First-principles data

Formula & Symmetry & Method & Result \\
\hline
BaNi2O4 & P6_322, No. 182 & r²SCAN+U & volume of the unit cell 217.4 Å³; number of atoms in the cell 14; volume per atom 15.53 Å³ \\
SO4Cl2 & C2, No. 5 & vdW-DF3-opt2 & volume of the unit cell (Z = 2) 262.1 Å³ \\
MgCdHg4Zn2Te8 & Cm & PET-OMat-S (machine-learned potential) & volume of the unit cell 1110 Å³; number of formula units Z 2; volume per atom 34.68 Å³ \\
CoAg & Pm-3m, No. 221 & EAM (force field) & volume of the unit cell 28.40 Å³; number of atoms in the cell 2 \\
Sc2InN3 & Cmcm, No. 63 & HISS+SOC & volume of the unit cell (24 atoms) 278.1 Å³ \\
B6N5P & Cm & PBEsol & volume of the unit cell (Z = 2) 162.6 Å³ \\
Ti3MoRh2 & P-3m1, No. 164 & PBEsol & volume of the unit cell 175.3 Å³; number of atoms in the cell 12; volume per atom 14.61 Å³ \\
Sr4MnTi3O12 & Im-3m, No. 229 & r²SCAN+U & volume of the unit cell 467.6 Å³; number of formula units Z 2 \\
Zr2FePtSb2 & I-42d, No. 122 & MACE-MPA-0 (machine-learned potential) & volume of the unit cell 485.2 Å³; number of atoms in the cell 24 \\
TiTaC2 & R-3m & PET-OMat-S (machine-learned potential) & volume of the unit cell (hexagonal axes, 12 atoms) 128.9 Å³; volume per atom 10.74 Å³ \\
MgInSc2Ni & Cmcm & r²SCAN & volume of the unit cell (20 atoms) 394.5 Å³; volume per atom 19.72 Å³ \\
Ta2TiSi2C5 & P3m1, No. 156 & r²SCAN & volume of the unit cell (10 atoms) 123.7 Å³ \\
CoVO4 & I4_1md, No. 109 & r²SCAN+U & volume of the unit cell 221.0 Å³; number of formula units Z 4 \\
WMo3N2 & C2/m, No. 12 & PBE & volume of the unit cell 295.4 Å³; number of atoms in the cell 24 \\
CuAgCd4Ga2Se8 & Pm, No. 6 & PET-OMAD-S+D3(BJ) (machine-learned potential) & volume of the unit cell (16 atoms) 392.7 Å³; volume per atom 24.54 Å³ \\
Y2Al5InN8 & R-3m, No. 166 & PW91 & volume of the unit cell (hexagonal axes) 512.4 Å³; number of atoms in the cell 48 \\